DFT results

Fe3Ir (space group R-3m)
functional: r²SCAN
volume of the unit cell (hexagonal axes): 153.8 Å³
number of formula units Z: 3

Sr3Ga2SnSi (space group Imm2)
functional: r²SCAN
volume of the unit cell: 405.4 Å³
number of formula units Z: 2
volume per atom: 28.96 Å³

Ru4RhAl5 (space group P4/m)
functional: SevenNet-l3i5 (machine-learned potential)
volume of the unit cell: 135.0 Å³
number of atoms in the cell: 10

Na4Mn2O5 (space group Fddd)
functional: r²SCAN
volume of the unit cell: 1038 Å³
number of formula units Z: 8
volume per atom: 11.79 Å³

Co2SnP (space group Pmmn)
functional: r²SCAN
volume of the unit cell: 110.2 Å³
number of atoms in the cell: 8

ordered Hf2Te0.5S0.5 (space group Amm2)
functional: GGA-PBEsol
volume of the unit cell: 1000 Å³
number of atoms in the cell: 48

CaSn2F6 (space group P42/m)
functional: GGA-PBE
volume of the unit cell: 508.7 Å³
number of atoms in the cell: 18

SrZr2N3 (space group P-3m1)
functional: r²SCAN
volume of the unit cell: 81.78 Å³
number of atoms in the cell: 6

Mg2Y6C (space group C2/m)
functional: PET-OMat-S (machine-learned potential)
volume of the unit cell (18 atoms): 493.0 Å³

Mg2Ru4IrSi3 (space group R3m)
functional: r²SCAN
volume of the unit cell (hexagonal axes): 390.6 Å³
number of formula units Z: 3

Zr5OsSb3 (space group P6_3/mcm)
functional: r²SCAN
volume of the unit cell: 387.0 Å³
number of formula units Z: 2
volume per atom: 21.50 Å³

TaF (space group Pm-3m)
functional: r²SCAN
volume of the unit cell: 85.08 Å³
number of atoms in the cell: 6

NbWCN (space group Pmm2)
functional: PET-OMAD-S (machine-learned potential)
volume of the unit cell (Z = 2): 84.00 Å³

antifluorite dipotassium hexachloroplatinate
functional: r²SCAN
volume of the unit cell: 934.4 Å³
number of formula units Z: 4
volume per atom: 25.96 Å³

BaLaPd2Sb2 (space group P-3m1)
functional: PET-MAD-S 1.6 (machine-learned potential)
volume of the unit cell: 165.2 Å³
number of atoms in the cell: 6

SrPt2Au3 (space group P6/mmm)
functional: BEEF-vdW
volume of the unit cell (Z = 1): 128.3 Å³